Calculated properties

Calculations on La<sub>4</sub>Sn<sub>3</sub> (I-43d) with r2SCAN yield a magnetic moment of 0.00 μB/formula unit.